First-principles data

Ti3CN2 (space group Immm) was studied in PET-OMAD-S (machine-learned potential), where its transverse wave speed c_T in a polycrystalline solid equals 5.866 km s⁻¹ and its θ_D from the mean sound velocity equals 914.0 K.
Within DFT-HSE06, Hg2Nb2O7 (space group P41212) is found to have a calculated smallest direct gap of 2.20 eV.
Within DFT (LDA), rutile-type ruthenia (+2% biaxial strain in the (001) plane) is found to have a D(E) averaged from about 0.2 eV below to about 0.2 eV above E_F of 0.660 states/eV per atom, a strain-induced change in total energy of 10.07 meV atom⁻¹ and a mean biaxial stress (tension positive) of 8.098 GPa.
zinc germanium dinitride (space group P-4m2) was studied in DFT-HSE06, where its formation energy from the elements equals -0.2 eV atom⁻¹.
Within r²SCAN+rVV10, TlScTe2 (space group R-3m) is found to have a mass per unit volume of 6.70 g/cm³, an energy above the convex hull of competing phases of -50 meV atom⁻¹ and a cohesive energy of the solid of 3.95 eV atom⁻¹.
As measured, ZnO (P63mc) at ambient pressure has a band gap of 3.37 eV (300 K). wurtzite ZnO (space group P63mc) (at 8 GPa) was studied in DFT (LDA), where its calculated minimum direct energy gap equals 0.823 eV.
Within PBEsol with the coupling to phonons, TaNb3 (space group Fm-3m) is found to have an electronic specific heat coefficient γ of 28.13 mJ/(mol K²).
Li2CdTiO4 (space group I-42m) was studied in DFT-r2SCAN, where its average volume per atom equals 12 Å3/atom.
Ac4Cu3TeO12 (space group P-1) was studied in DFT-r2SCAN, where its calculated smallest direct gap equals 0.18 eV.
Ta2HS4 (space group P-6m2) was studied in r²SCAN+rVV10, where its formation energy from the elements equals -1.1 eV atom⁻¹.
Within DFT-r2SCAN, ordered Si0.5Sn0.5 (space group P-6m2) (+1.5% biaxial strain in the (0001) plane) is found to have a perpendicular strain ε_⊥ along the (0001) normal of -0.432 %.
NbVRuC (space group P-6m2) was studied in PET-MAD-S 1.6 (machine-learned potential), where its lowest q = 0 optical phonon frequency ν_opt (minus sign if imaginary) equals 40.49 cm⁻¹.